First-principles data

Task: estimate the r²SCAN+rVV10 result for ScBr3 (R-3).
Answer: overall nucleus-to-nucleus thickness of the 2D sheet 3.05 Å, monolayer strain on release from the crystal 0.3 %, d_interlayer (bulk) 6.24 Å and shortest interlayer contact 3.86 Å

Q: What does hybrid DFT (HSE06) give for RaAl2O4 (P6_322)?
A: The calculated lowest direct bandgap is 5.49 eV.

Q: What does DFT (r2SCAN) give for Ti2CoIr2CuGa2 (P-4m2)?
A: The ΔE_f is -0.64 eV/atom.

Task: estimate the DFT (r2SCAN) result for Cu3SiS4 (Pmn2_1).
Answer: Cu 3d projected DOS at the Fermi level (states/eV per Cu atom) 0.79, Si 3p projected DOS at the Fermi level (states/eV per Si atom) 0.062 and S 3p projected DOS at the Fermi level (states/eV per S atom) 0.60

Q: What does DFT (r2SCAN) give for the Sc3PN (100) surface (Cmcm) (outermost layer Sc3PN, subsurface Sc3PN)?
A: The E_surf is 1.66 J/m2.

Q: What does r²SCAN+rVV10 give for Y5SnBi4 (I4/m) (remark: metallic, and in good metals electrons carry most of the heat)?
A: The bulk-to-shear modulus ratio is 2.03, the longitudinal sound velocity is 3.64 km s⁻¹, the transverse wave speed c_T is 1.98 km s⁻¹, the average sound velocity is 2.21 km s⁻¹, the Θ_D is 210 K and the minimum lattice thermal conductivity κ_min is 0.43 W/(m K).

Task: estimate the r²SCAN+rVV10 result for Fr2KYBr6 (Fm-3m).
Answer: highest Br NQR frequency 22.9 MHz

Q: What does DFT (r2SCAN) give for Nb2Ni3S8 (Pbam)?
A: The ⟨q_Bader⟩(Ni) is 0.52 e, the ⟨q_Bader⟩(Nb) is 1.85 e and the ⟨q_Bader⟩(S) is -0.66 e.